r2SCAN with HSE06 band edges run on PdTiO4 in I41md, N dopant on an O site (N_{O}), site 8b at 0 0.31 0.99, in equilibrium with the phases into which the crystal would decompose finished: ΔE_f(q = +1) with the Fermi energy at the VBM = 3.38 eV, ΔE_f(q = 0) with the Fermi energy at the VBM = 4.01 eV, ΔE_f(q = -1) with the Fermi energy at the VBM = 6.12 eV
r2SCAN meta-GGA run on Sc5CoAu2 in Pbam finished: density of electronic states at ε_F = 0.61 per eV per atom
r2SCAN+rVV10 run on Cs2MnSiS4 in Fddd finished: average on-site plus induced spin moment μ_s per Mn = 5 μ_B
r2SCAN meta-GGA run on YSc3O6 in P21/m finished: RMS atomic displacement (Y, a axis, 298 K) = 0.065 Å, r.m.s. amplitude of vibration of yttrium parallel to the b axis at 298 K = 0.058 Å, u_rms of Y along c at 298 K = 0.060 Å, RMS atomic displacement (Sc, a axis, 298 K) = 0.066 Å, r.m.s. amplitude of vibration of scandium parallel to the b axis at 298 K = 0.062 Å, u_rms of Sc along c at 298 K = 0.062 Å